Simulation summary

Formula	Symmetry	System	Theory	Result
La2Cu2O5	C2/m	at 600 K	r²SCAN	lattice contribution to the thermal conductivity along a within one grain of size 100 nm 1.9 W/m-K; b-axis lattice thermal conductivity of a single 100 nm grain 2.6 W/m-K; intragrain lattice thermal conductivity along c for a grain size of 100 nm 2.0 W/m-K
BSeF	No. 160	at 600 kelvin	r²SCAN+rVV10	intragrain lattice thermal conductivity along c for a grain size of 100 nm 0.93 W/m-K
HgZn3S4	Pmn21	at 300 K	r²SCAN	lattice contribution to the thermal conductivity along a within one grain of size 100 nm 2.3 W/m-K; b-axis lattice thermal conductivity of a single 100 nm grain 1.7 W/m-K; intragrain lattice thermal conductivity along c for a grain size of 100 nm 2.3 W/m-K
RuGa2	No. 70	at 300 kelvin	r²SCAN	lattice contribution to the thermal conductivity along a within one grain of size 100 nm 4.7 W/m-K; b-axis lattice thermal conductivity of a single 100 nm grain 4.0 W/m-K; intragrain lattice thermal conductivity along c for a grain size of 100 nm 7.2 W/m-K
Ca2ZnSnO5	Cmc21	at 300 K	r²SCAN	lattice contribution to the thermal conductivity along a within one grain of size 100 nm 6.2 W/m-K; b-axis lattice thermal conductivity of a single 100 nm grain 2.0 W/m-K; intragrain lattice thermal conductivity along c for a grain size of 100 nm 1.7 W/m-K
YSF	No. 166	at 600 kelvin	r²SCAN	lattice contribution to the thermal conductivity along a within one grain of size 100 nm 2.7 W/m-K; b-axis lattice thermal conductivity of a single 100 nm grain 2.7 W/m-K; intragrain lattice thermal conductivity along c for a grain size of 100 nm 1.9 W/m-K
Sr2ZnSbP	No. 36	at 600 kelvin	r²SCAN+rVV10	lattice contribution to the thermal conductivity along a within one grain of size 100 nm 1.4 W/m-K; b-axis lattice thermal conductivity of a single 100 nm grain 0.61 W/m-K; intragrain lattice thermal conductivity along c for a grain size of 100 nm 0.73 W/m-K
MnNb2O6	No. 60	at 300 kelvin	r²SCAN+U	lattice contribution to the thermal conductivity along a within one grain of size 100 nm 3.0 W/m-K; b-axis lattice thermal conductivity of a single 100 nm grain 3.3 W/m-K; intragrain lattice thermal conductivity along c for a grain size of 100 nm 5.4 W/m-K
ZnNiP2O7	No. 2	at 600 kelvin	r²SCAN+U	lattice contribution to the thermal conductivity along a within one grain of size 100 nm 2.3 W/m-K; b-axis lattice thermal conductivity of a single 100 nm grain 2.2 W/m-K; intragrain lattice thermal conductivity along c for a grain size of 100 nm 1.6 W/m-K
Mn2FeGaO6	No. 1	at 300 kelvin	r²SCAN+U	lattice contribution to the thermal conductivity along a within one grain of size 100 nm 5.3 W/m-K; b-axis lattice thermal conductivity of a single 100 nm grain 5.3 W/m-K; intragrain lattice thermal conductivity along c for a grain size of 100 nm 5.5 W/m-K
Ba3SnO	No. 74	at 300 kelvin	r²SCAN+rVV10	lattice contribution to the thermal conductivity along a within one grain of size 100 nm 0.92 W/m-K; b-axis lattice thermal conductivity of a single 100 nm grain 0.93 W/m-K; intragrain lattice thermal conductivity along c for a grain size of 100 nm 0.96 W/m-K
Ag2CdGeTe4	No. 82	at 300 kelvin	r²SCAN+rVV10	lattice contribution to the thermal conductivity along a within one grain of size 100 nm 0.62 W/m-K; b-axis lattice thermal conductivity of a single 100 nm grain 0.62 W/m-K; intragrain lattice thermal conductivity along c for a grain size of 100 nm 0.56 W/m-K
SrCaMgSbP	No. 36	at 600 kelvin	r²SCAN+rVV10	lattice contribution to the thermal conductivity along a within one grain of size 100 nm 1.8 W/m-K; b-axis lattice thermal conductivity of a single 100 nm grain 0.88 W/m-K; intragrain lattice thermal conductivity along c for a grain size of 100 nm 1.0 W/m-K
MnNbO4	No. 12	at 600 kelvin	r²SCAN+U	lattice contribution to the thermal conductivity along a within one grain of size 100 nm 3.5 W/m-K; b-axis lattice thermal conductivity of a single 100 nm grain 4.1 W/m-K; intragrain lattice thermal conductivity along c for a grain size of 100 nm 2.1 W/m-K
CaMgB14	Imma	at 600 K	r²SCAN	lattice contribution to the thermal conductivity along a within one grain of size 100 nm 9.4 W/m-K; b-axis lattice thermal conductivity of a single 100 nm grain 7.1 W/m-K; intragrain lattice thermal conductivity along c for a grain size of 100 nm 9.0 W/m-K
MgMnO3	R-3	at 600 K	r²SCAN+U	lattice contribution to the thermal conductivity along a within one grain of size 100 nm 7.8 W/m-K; b-axis lattice thermal conductivity of a single 100 nm grain 7.8 W/m-K; intragrain lattice thermal conductivity along c for a grain size of 100 nm 5.5 W/m-K
Ba2AlTaO6	No. 166	at 300 kelvin	r²SCAN	lattice contribution to the thermal conductivity along a within one grain of size 100 nm 3.3 W/m-K; b-axis lattice thermal conductivity of a single 100 nm grain 3.3 W/m-K; intragrain lattice thermal conductivity along c for a grain size of 100 nm 3.8 W/m-K
YMoN3	No. 15	at 300 kelvin	r²SCAN	lattice contribution to the thermal conductivity along a within one grain of size 100 nm 3.8 W/m-K; b-axis lattice thermal conductivity of a single 100 nm grain 2.9 W/m-K; intragrain lattice thermal conductivity along c for a grain size of 100 nm 6.2 W/m-K
CrOSe	C2/m	at 600 K	r²SCAN	lattice contribution to the thermal conductivity along a within one grain of size 100 nm 4.0 W/m-K; b-axis lattice thermal conductivity of a single 100 nm grain 6.0 W/m-K; intragrain lattice thermal conductivity along c for a grain size of 100 nm 6.9 W/m-K
Ca3V2O3S4	No. 173	at 300 kelvin	r²SCAN	lattice contribution to the thermal conductivity along a within one grain of size 100 nm 1.0 W/m-K; b-axis lattice thermal conductivity of a single 100 nm grain 1.0 W/m-K; intragrain lattice thermal conductivity along c for a grain size of 100 nm 1.8 W/m-K
Ba5Sb2O2	No. 123	at 300 kelvin	r²SCAN+rVV10	lattice contribution to the thermal conductivity along a within one grain of size 100 nm 1.0 W/m-K; b-axis lattice thermal conductivity of a single 100 nm grain 1.0 W/m-K; intragrain lattice thermal conductivity along c for a grain size of 100 nm 0.73 W/m-K
MgGeB2O6	No. 15	at 600 kelvin	r²SCAN	lattice contribution to the thermal conductivity along a within one grain of size 100 nm 5.4 W/m-K; b-axis lattice thermal conductivity of a single 100 nm grain 4.3 W/m-K; intragrain lattice thermal conductivity along c for a grain size of 100 nm 5.0 W/m-K
ScGeTaO6	No. 102	at 300 kelvin	r²SCAN	lattice contribution to the thermal conductivity along a within one grain of size 100 nm 7.1 W/m-K; b-axis lattice thermal conductivity of a single 100 nm grain 7.1 W/m-K; intragrain lattice thermal conductivity along c for a grain size of 100 nm 5.1 W/m-K
La4Al2O9	No. 14	at 300 kelvin	r²SCAN	lattice contribution to the thermal conductivity along a within one grain of size 100 nm 1.9 W/m-K; b-axis lattice thermal conductivity of a single 100 nm grain 1.6 W/m-K; intragrain lattice thermal conductivity along c for a grain size of 100 nm 1.5 W/m-K
Mg2HgCdS4	No. 121	at 300 kelvin	r²SCAN	lattice contribution to the thermal conductivity along a within one grain of size 100 nm 3.3 W/m-K; b-axis lattice thermal conductivity of a single 100 nm grain 3.3 W/m-K; intragrain lattice thermal conductivity along c for a grain size of 100 nm 1.0 W/m-K
GeSi	No. 164	at 300 kelvin	r²SCAN	lattice contribution to the thermal conductivity along a within one grain of size 100 nm 27 W/m-K; b-axis lattice thermal conductivity of a single 100 nm grain 27 W/m-K; intragrain lattice thermal conductivity along c for a grain size of 100 nm 12 W/m-K
CaAl2Se4	Cccm	at 300 K	r²SCAN+rVV10	lattice contribution to the thermal conductivity along a within one grain of size 100 nm 3.0 W/m-K; b-axis lattice thermal conductivity of a single 100 nm grain 1.2 W/m-K; intragrain lattice thermal conductivity along c for a grain size of 100 nm 1.2 W/m-K
Y3RuO6	R-3	at 300 K	r²SCAN	lattice contribution to the thermal conductivity along a within one grain of size 100 nm 5.0 W/m-K; b-axis lattice thermal conductivity of a single 100 nm grain 5.0 W/m-K; intragrain lattice thermal conductivity along c for a grain size of 100 nm 3.5 W/m-K
La2MgPdO6	No. 148	at 300 kelvin	r²SCAN	lattice contribution to the thermal conductivity along a within one grain of size 100 nm 1.5 W/m-K; b-axis lattice thermal conductivity of a single 100 nm grain 1.5 W/m-K; intragrain lattice thermal conductivity along c for a grain size of 100 nm 1.8 W/m-K
FeSbS	No. 14	at 300 kelvin	r²SCAN	lattice contribution to the thermal conductivity along a within one grain of size 100 nm 7.6 W/m-K; b-axis lattice thermal conductivity of a single 100 nm grain 7.5 W/m-K; intragrain lattice thermal conductivity along c for a grain size of 100 nm 7.8 W/m-K
Na4TiO4	No. 2	at 600 kelvin	r²SCAN	lattice contribution to the thermal conductivity along a within one grain of size 100 nm 1.9 W/m-K; b-axis lattice thermal conductivity of a single 100 nm grain 1.9 W/m-K; intragrain lattice thermal conductivity along c for a grain size of 100 nm 2.0 W/m-K
YAl3O6	No. 15	at 300 kelvin	r²SCAN	lattice contribution to the thermal conductivity along a within one grain of size 100 nm 4.9 W/m-K; b-axis lattice thermal conductivity of a single 100 nm grain 4.9 W/m-K; intragrain lattice thermal conductivity along c for a grain size of 100 nm 7.1 W/m-K